DFT results

At the DFT (r2SCAN) level, Li5Mg2Ag5 (C2/m) shows a perceptual lightness L* of 93, a redness (a*) of 0.00, a b* of 9 and a C*_ab of 9. At the DFT (r2SCAN) level, monoclinic Y5Al4 (#12) shows an elastic constant C11 of 95.5 GPa, an elastic constant C12 of 46.8 GPa, an elastic constant C13 of 31.9 GPa, an elastic constant C22 of 102 GPa, an elastic constant C23 of 43.9 GPa and an elastic constant C33 of 109 GPa. According to HSE06 + SOC, conduction electrons in antiperovskite Na3OCl has a thermopower S with 1e+18 carriers/cm³ at 600 K of -461 μV/K, a thermopower S with 1e+19 carriers/cm³ at 600 K of -267 μV/K and a thermopower S with 1e+20 carriers/cm³ at 600 K of -102 μV/K. At the DFT (r2SCAN) level, monoclinic Ba3CuPtO6 (#15) shows a root-mean-square displacement of Ba along one axis at 298 K of 0.082 angstrom, a root-mean-square displacement of Cu along one axis at 298 K of 0.079 angstrom, a root-mean-square displacement of Pt along one axis at 298 K of 0.060 angstrom and a root-mean-square displacement of O along one axis at 298 K of 0.088 angstrom.